crystal & symmetry & theory & distance between the nearest carbon and hydrogen atoms [Å] & distance between the nearest carbon and nitrogen atoms [Å] & shortest C–C distance [Å] \\
\hline
C$_{28}$H$_{20}$N$_6$ & P-1 & r²SCAN+rVV10 & 1.08 & 1.15 & 1.39 \\